When NbMnGa (space group P63/mmc) is calculated with HISS (remark: another spin order may be lower), the magnetic moment is 2.71 μB per formula unit.